Simulation summary

* MgLi2SnSSe3 (Cm): PET-OMat-S (machine-learned potential) unit cell volume (16 atoms) 403.7 Å³